{"formula": "Y3BiCl12", "sg": "Im-3m, No. 229", "xc": "DFT (LDA)", "unit-cell volume [Å³]": 1127, "number of formula units Z": 2}
{"formula": "ordered Cs0.25K0.75Cl", "sg": "Im-3m, No. 229", "xc": "DFT-PBE", "unit-cell volume (16 atoms) [Å³]": 495.7, "volume per atom [Å³]": 30.98}
{"formula": "CuCr4VS8", "sg": "Pmma, No. 51", "xc": "DFT (r2SCAN)", "unit-cell volume [Å³]": 495.3, "number of atoms in the cell": 28, "volume per atom [Å³]": 17.69}
{"formula": "hcp Cd", "xc": "hybrid DFT (HSE06)", "unit-cell volume (2 atoms) [Å³]": 45.19}